Calculated properties

Calculations on the a-ZrO2/WZr interface with r²SCAN (remark: a learned potential made the glass; this method failed a lab check: effective work function on HfO₂) yield an effective work function of the metal on the dielectric of 3.729 eV. Calculations on the a-HfSiO4/crystalline RuTi interface, interfacial oxygen 4.5 nm⁻² with r²SCAN (remark: a learned potential made the glass; this method failed its lab check) yield an effective work function of the metal on the dielectric of 4.497 eV. With r²SCAN, we obtain for the a-ZrO2/Hf3Ag interface (remark: a learned potential made the glass; this method failed a lab check: effective work function on HfO₂) an effective work function of the metal on the dielectric of 3.721 eV. With r²SCAN, we obtain for the a-SiO2/Bi3Ga interface (remark: a learned potential made the glass) an effective work function of the metal on the dielectric of 4.12 eV, an electrode work function (WF) after interface cleavage of 4.12 eV and a work of separation with slabs frozen at the interface geometry of 0.098 J/m^2. Calculations on crystalline NbC on amorphous HfSiO4 with 4.5 O/nm² between them with r²SCAN (remark: a learned potential made the glass; this method failed its lab check) yield an effective work function of the metal on the dielectric of 4.225 eV. With r²SCAN, we obtain for the a-Al2O3/largely disordered MgRu interface, interfacial oxygen 4.5 nm⁻² (remark: a learned potential made the glass; this method failed its lab check) an effective work function of the metal on the dielectric of 3.805 eV. Calculations on the a-ZrO2/largely disordered Ca interface, interfacial oxygen 2 nm⁻² with r²SCAN (remark: a learned potential made the glass; this method failed its lab check) yield an effective work function of the metal on the dielectric of 3.408 eV. Calculations on crystalline Os3Pd on amorphous ZrO2 with r²SCAN (remark: a learned potential made the glass; this method failed its lab check) yield an effective work function of the metal on the dielectric of 4.812 eV. Calculations on the a-HfO2/CuZn interface with r²SCAN (remark: a learned potential made the glass; this method failed a lab check: effective work function on HfO₂) yield an effective work function of the metal on the dielectric of 3.89 eV. With r²SCAN, we obtain for the a-HfO2/MgZr interface (remark: a learned potential made the glass; this method failed a lab check: effective work function on HfO₂) an effective work function of the metal on the dielectric of 3.327 eV. Calculations on the a-HfO2/NiRu interface with r²SCAN (remark: a learned potential made the glass; this method failed a lab check: effective work function on HfO₂) yield an effective work function of the metal on the dielectric of 4.38 eV. Calculations on the a-Al2O3/largely disordered PbTi interface with r²SCAN (remark: a learned potential made the glass; this method failed its lab check) yield an effective work function of the metal on the dielectric of 3.766 eV. With r²SCAN, we obtain for the a-HfO2/largely disordered AlAu interface, interfacial oxygen 4.5 nm⁻² (remark: a learned potential made the glass; this method failed its lab check) an effective work function of the metal on the dielectric of 3.818 eV. With r²SCAN, we obtain for the a-HfO2/IrPt interface (remark: a learned potential made the glass; this method failed a lab check: effective work function on HfO₂) an effective work function of the metal on the dielectric of 5.09 eV. With r²SCAN, we obtain for the a-HfO2/crystalline Ti3HfC4 interface, interfacial oxygen 4.5 nm⁻² (remark: a learned potential made the glass; this method failed its lab check) an effective work function of the metal on the dielectric of 3.587 eV. With r²SCAN, we obtain for the a-SiO2/MgRu interface (remark: a learned potential made the glass) an effective work function of the metal on the dielectric of 3.26 eV, an electrode work function (WF) after interface cleavage of 3.21 eV and a work of separation with slabs frozen at the interface geometry of 1.31 J/m^2. Calculations on the a-ZrO2/AuMg interface with r²SCAN (remark: a learned potential made the glass; this method failed a lab check: effective work function on HfO₂) yield an effective work function of the metal on the dielectric of 3.61 eV. Calculations on largely disordered Pb on amorphous ZrO2 with 4.5 O/nm² between them with r²SCAN (remark: a learned potential made the glass; this method failed its lab check) yield an effective work function of the metal on the dielectric of 4.474 eV. Calculations on SrTi on amorphous Al2O3 with r²SCAN (remark: a learned potential made the glass; this method failed a lab check: effective work function on HfO₂) yield an effective work function of the metal on the dielectric of 3.197 eV. With r²SCAN, we obtain for the a-HfO2/largely disordered Y3Tc interface, interfacial oxygen 4.5 nm⁻² (remark: a learned potential made the glass; this method failed its lab check) an effective work function of the metal on the dielectric of 3.299 eV.